First-principles data

MnGaSbS (space group R3m) | WC (remark: not the ground state) | density of states within about 0.2 eV of the Fermi level 0.105 states/eV per atom | spin polarisation near the Fermi level -59.76 % | largest spin moment on one atom 4.537 μB
ordered GeS1.5Te0.5 (space group Pm), at the lattice parameters of Hf2S3Te | r²SCAN+D3(BJ) | density of states within about 0.2 eV of the Fermi level 0.207 states/eV per atom
In2GaP2As (space group Immm), at 10 GPa | MS-PBEl | density of states within about 0.2 eV of the Fermi level 0.450 states/eV per atom
MoNiCu5 (space group Cm) | DFT-HSE06 | density of states within about 0.2 eV of the Fermi level 0.448 states/eV per atom
SrMgAg2In2 (space group P-3m1), +4.5% shear, axes [1-100] and [0001] | HISS+SOC | density of states within about 0.2 eV of the Fermi level 0.354 states/eV per atom | energy relative to the unstrained cell 2.647 meV/atom | shear stress 0.744 GPa
ScAuIn (space group P-62m) | r²SCAN+SOC | density of states within about 0.2 eV of the Fermi level 0.264 states/eV per atom
InGa2 (space group I4/mmm), at the lattice parameters of InSn2 | DFT-HSE06 (remark: doubtful) | density of states within about 0.2 eV of the Fermi level 0.487 states/eV per atom | mean Fermi velocity 9.808 10⁵ m/s
rock-salt hafnium mononitride | MS2 | density of states within about 0.2 eV of the Fermi level 0.295 states/eV per atom | mean Fermi velocity 11.15 10⁵ m/s